First-principles data

According to r²SCAN, VFePd6 (P4/mmm) has a ΔE_hull of 1 meV atom⁻¹, a cohesive energy per atom of 4.46 eV/atom, a DOS(EF) of 0.62 per eV per atom, a bare Sommerfeld coefficient of 11.60 mJ/(mol K²) and a ρ_calc of 10.71 g/cm3. At the r²SCAN level, Co3W (Pmmn, orthorhombic) shows a ΔE_hull of 105 meV atom⁻¹, a cohesive energy per atom of 5.43 eV/atom, a DOS(EF) of 0.68 per eV per atom, a bare Sommerfeld coefficient of 6.36 mJ/(mol K²), a ρ_calc of 12.9 g/cm3 and a formation energy with SOC of 0.111 eV/atom.